* NiPd [Pm-3m]: PET-OMat-S (machine-learned potential) cell volume V (2 atoms) 26.33 Å³
* Sr2Zn2GeSn [P-6m2]: DFT-HSE06 cell volume V 160.3 Å³, number of atoms in the cell 6, volume per atom 26.72 Å³
* La2CdNiO6 [P21/c]: DFT-r2SCAN cell volume V (20 atoms) 254.2 Å³
* Hf2ZrTiCu4Si8 [I4mm]: PET-MAD-S 1.6 (machine-learned potential) cell volume V 473.6 Å³, number of formula units Z 2
* (BF3)(PF3) [P21/c]: r2SCAN+rVV10 cell volume V 446.7 Å³, number of formula units Z 4
* Na2CO3 (disodium carbonate) [C2/m]: DFT-PBE cell volume V (24 atoms) 287.4 Å³
* FeMo(SO4)3 [R3]: DFT-r2SCAN cell volume V (hexagonal axes, Z = 6) 1369 Å³
* SnTe2 [P-3m1]: PET-OMAD-S (machine-learned potential) cell volume V 89.60 Å³, number of atoms in the cell 3
* ScLuIn2O6 [I-42m]: DFT-PBEsol cell volume V (Z = 2) 254.6 Å³
* CuAu-ordered Ga2AsP: GFN1-xTB (tight binding) cell volume V 92.71 Å³, number of atoms in the cell 4
* Sc2Hf6AsP3 [Amm2]: PET-OMAD-S (machine-learned potential) cell volume V (24 atoms) 432.0 Å³
* C12H18Co3N4O18 [P-1]: r2SCAN+U+rVV10 cell volume V 488.4 Å³, number of atoms in the cell 55
* Mg2BeCd3S6 [P3m1]: DFT-PBEsol cell volume V (Z = 1) 267.4 Å³
* MgIrBi [F-43m]: r2SCAN+rVV10 cell volume V 258.4 Å³, number of formula units Z 4
* BaMgF4 [Cmc21]: DFT-PBEsol cell volume V 347.1 Å³, number of formula units Z 4
* W2MoN3 [P1]: PET-OMat-S (machine-learned potential) cell volume V (6 atoms) 61.77 Å³